Fe1 O8 Pt1 Sr4 in Cmmm was studied in hybrid DFT (HSE06), where its cell volume V equals 378.3 Å³ and its number of atoms in the cell equals 28.
Ba2 Ir3 O8 in C2/m was studied in DFT (r2SCAN), where its conventional cell volume equals 393.4 Å³, its number of formula units Z equals 2 and its volume per atom equals 15.13 Å³.
Within DFT (PBEsol), Al1 Ta1 W6 in P4/mmm is found to have a conventional cell volume (8 atoms) of 126.2 Å³ and a volume per atom of 15.77 Å³.
cristobalite-type BPO4 in I-4 was studied in DFT (r2SCAN), where its unit-cell volume equals 125.9 Å³ and its number of formula units Z equals 2.
Within r2SCAN+U, F6 Li1 Ni2 in R3 is found to have a conventional cell volume (hexagonal axes) of 287.6 Å³ and a number of atoms in the cell of 27.
Within PBE+D3(BJ), Mo2 S2 Se1 Te1 in Cm is found to have a cell volume of 231.8 Å³, a number of atoms in the cell of 12 and a volume per atom of 19.32 Å³.
Mg3 O4 Zn1 in P4/mmm was studied in DFT (r2SCAN), where its unit cell volume equals 75.28 Å³, its number of formula units Z equals 1 and its volume per atom equals 9.410 Å³.
Within PET-OMat-S (machine-learned potential), Au3 Mg1 Ni3 Sc5 in Imm2 is found to have a unit cell volume of 424.4 Å³ and a number of formula units Z of 2.